DFT results

| Compound | Symmetry | Theory | Barrier to sliding [meV/Å²] | Barrier to sliding, at the harder gap if there are two [meV/Å²] |
|---|---|---|---|---|
| Bi₂S₂Te | No. 150 | rev-vdW-DF2 | 0.48 | 0.76 |